diffusion Monte Carlo on cohesion (with LDA's fixed nodes) run on orthorhombic Ca2OI2 [Ibam, No. 72] finished: DMC atomization energy per atom = 4.13 eV atom⁻¹
HISS run on tetragonal LaZnSn2 [P4/nmm, No. 129] finished: calculated energy band gap = 0.00 eV